Fr2Se3 (Cmc21)
functional: r2SCAN+rVV10
unit-cell volume: 775.2 Å³
number of atoms in the cell: 20

CaLaZnTaO6 (Cm)
functional: PBEsol
volume of the conventional unit cell: 246.3 Å³
number of formula units Z: 2

BaSrCa2As2O (I4mm)
functional: r2SCAN
unit cell volume (14 atoms): 362.8 Å³

Sn2SeBr2 (P-3m1)
functional: r2SCAN+rVV10
volume of the conventional unit cell (Z = 1): 155.0 Å³
volume per atom: 31.00 Å³

ZrTi2C3 (Immm)
functional: PET-OMAD-S (machine-learned potential)
cell volume (12 atoms): 130.9 Å³

Nb2VReS8 (Imm2)
functional: rVV10
volume of the unit cell: 454.2 Å³
number of formula units Z: 2
volume per atom: 18.92 Å³

Fe2Co4InGa (P4/mmm)
functional: r2SCAN
conventional cell volume: 98.07 Å³
number of formula units Z: 1
volume per atom: 12.26 Å³

Ba2CuSi (Pmmn)
functional: r2SCAN
volume of the unit cell (Z = 2): 246.5 Å³
volume per atom: 30.81 Å³

sinoite (disilicon dinitride oxide)
functional: MACE-MPA-0 (machine-learned potential)
cell volume: 243.9 Å³
number of atoms in the cell: 20
volume per atom: 12.20 Å³

divanadium pentoxide (Pna21)
functional: r2SCAN
volume of the unit cell: 408.8 Å³
number of formula units Z: 4

Al5As2Sb3 (R3m)
functional: LDA
cell volume V (hexagonal axes): 777.2 Å³
number of formula units Z: 3
volume per atom: 25.91 Å³

RbMgCsF4 (I4mm)
functional: rev-vdW-DF2
cell volume V (Z = 2): 251.1 Å³
volume per atom: 17.94 Å³

ScPd2Co (P4/mmm)
functional: MS2
unit cell volume (Z = 1): 59.93 Å³

Nb2CoC2 (I4/mmm)
functional: r2SCAN
unit cell volume: 115.2 Å³
number of atoms in the cell: 10

NdPd3H4 (P-421m)
functional: r2SCAN+rVV10
unit-cell volume: 344.3 Å³
number of atoms in the cell: 32

PbSn4ZnSe6 (P2/m)
functional: optB88-vdW
cell volume: 332.2 Å³
number of formula units Z: 1
volume per atom: 27.69 Å³